Simulation summary

Pb0.143Zn0.857Se (F-43m, cubic), random substitutional alloy / DFT-r2SCAN (remark: The cell didn't keep the structure that is given, since its atoms moved up to 1.3 Å from their sites, so its values are those of a distorted form) / formation energy: -0.75 eV per atom
Nb4YC5 (C2/m, monoclinic) / DFT-r2SCAN / theoretical band gap: 0.00 eV
In2CrSbO8 (Cmmm) / r2SCAN+U (remark: has imaginary modes) / most imaginary phonon frequency: -47 cm-1 / highest phonon frequency: 804 cm-1 / highest longitudinal phonon frequency at gamma: 783 cm-1
amorphous W59Cu41 / DFT-r2SCAN (remark: a learned potential made the glass) / density: 15.4 g/cm³
Cu2GeSe3(110) slab (Cmc21, orthorhombic), 11.7 Å film / PBEsol+D3(BJ) / surface ionization energy: 4.97 eV
MnZrSi (Pnma, orthorhombic) / DFT-r2SCAN / net magnetic moment: 0.00 μB per atom
CrNiO4 (Cmcm, orthorhombic) / r2SCAN+U / distance to the next valence band of its spin: 0.02 eV
LiScNiSi (F-43m) / DFT-r2SCAN / mean electron effective mass: 0.84 electron masses
crystalline W3YC4/amorphous Al2O3 stack, interfacial oxygen 7 nm⁻² / DFT-r2SCAN (remark: a learned potential made the glass; this method failed its lab check) / effective work function: 4.164 eV
Dy2TbRb3O6 (C2/m, monoclinic) / r2SCAN shifted to the HSE06 gap / refractive index at 589 nm (perpendicular to the ab plane): 1.82 / refractive index at 589 nm (along b): 1.88 / refractive index at 589 nm (along a): 1.88
ordered MoS0.5SeTe0.5 (P3m1, trigonal), on the lattice of Hf2SSe2Te / r2SCAN+rVV10 (remark: without LO-TO splitting) / highest zone-center phonon frequency: 266 cm⁻¹
AuCaGe2 (Cmcm, orthorhombic) / DFT-r2SCAN / resistivity times mean free path along worst axis: 82.7 ×10⁻¹⁶ Ω m²
MgXe2F16As2 (Pbam, orthorhombic) / DFT-r2SCAN / electronic permittivity by r2SCAN: 2.10
CuNb5 (Cmmm, orthorhombic) / DFT-PBEsol / lowest optical phonon at the zone centre (negative if imaginary): 110.7 cm⁻¹
FeMnCo2Sc2Ge4 (C222, orthorhombic) / DFT-r2SCAN (remark: not the ground state) / mean distance from Mn to its 4 nearest neighbours: 2.407 Å
AuAgNi (P4/nmm, tetragonal) / r2SCAN with spin–orbit coupling / orbital moments (spins along a, Ni): 0.050 μB
ScAgSrSe3 (P21/m, monoclinic) / r2SCAN with spin–orbit coupling (remark: The undoped crystal's own electrons and holes change the coefficient by 10 μV/K or more up to 10¹⁸ per cm³ at 900 K, and the second set's often at heavier doping and lower temperature too. Those values hang on the gap, and on giving electrons and holes the same relaxation time. r2SCAN usually makes a gap too narrow. HSE06 gives these bands a gap of 1.40 eV) / undoped conductivity over relaxation time (best conducting, 600 K): 0.0016 ×10¹⁸ per Ω m s / undoped conductivity over relaxation time (best conducting, 900 K): 0.051 ×10¹⁸ per Ω m s / undoped conductivity over relaxation time (second, 600 K): 0.00083 ×10¹⁸ per Ω m s / undoped conductivity over relaxation time (second, 900 K): 0.025 ×10¹⁸ per Ω m s / undoped conductivity over relaxation time (third, 600 K): 0.00019 ×10¹⁸ per Ω m s / undoped conductivity over relaxation time (third, 900 K): 0.0049 ×10¹⁸ per Ω m s
NbAlO4 (I-4m2, tetragonal) / DFT-PBEsol / theoretical band gap: 1.75 eV
Zr0.54Ni0.21Cu0.17Si0.08 metallic glass / DFT-r2SCAN (remark: a learned potential made the glass; this method failed its lab check) / total thermal conductivity at 300 K: 4.54 W/(m K) / electronic thermal conductivity at 300 K: 3.96 W/(m K) / vibrational thermal conductivity at 300 K: 0.59 W/(m K)
Pd2Cr2C(10-11) slab (R-3m, rhombohedral), 9.6 Å film / DFT-r2SCAN (remark: doubtful) / mean distance to the nearest neighbour: 2.215 Å / distance between the film's outermost nuclei: 9.092 Å / shortest distance between two atoms: 1.924 Å
Rb2ThPbS4 (P2/m) / DFT-PBEsol / volume: 29.3 Å³ per atom
CaSiSe3 (P21/c, monoclinic) / r2SCAN+rVV10 / mean Bader charge (Ca): 1.53 e / mean Bader charge (Si): 2.19 e / mean Bader charge (Se): -1.24 e
Sr4SbAsBr2 (P21/m, monoclinic) / PET-OMat-S (machine-learned potential) / formation energy: -1.57 eV per atom
InGaAl2N4 (Cm) / r2SCAN+D3(BJ) / mean electronic relative permittivity: 5.222 / long-wavelength refractive index (mean over directions): 2.285
Rb2K2HgAs2 (R-3m) / r2SCAN+rVV10 / formation energy: -0.54 eV per atom
BiSm2Tl3Se6 (C2/m, monoclinic) / DFT-HSE06 (remark: 4f levels left out) / theoretical least direct gap: 2.09 eV
Zr2O(10-11) slab (P312, trigonal) / DFT-r2SCAN / surface energy: 1.95 J/m²
AmZr2F12 (C2/m) / DFT-r2SCAN / electrons per atom (filled shells, F 2p): 5.5 / band centre from the valence band top (filled shells, F 2p): -2.57 eV
InAgCa3 (Cmcm, orthorhombic) / DFT-r2SCAN / states at the Fermi level: 0.66 per eV per atom
PuSc2Rb3S6 (C2/m, monoclinic) / r2SCAN+rVV10 / net magnetic moment: 0.42 μB per atom
TeSe3O9 (Cc, monoclinic) / DFT-r2SCAN / volume: 14.9 Å³ per atom
Sm(HSeO3)(SeO3)·2H2O (P212121, orthorhombic) / r2SCAN+rVV10 / nearest neighbours (H–O): 0.97 Å / nearest neighbours (Se–O): 1.67 Å / nearest neighbours (Sm–O): 2.29 Å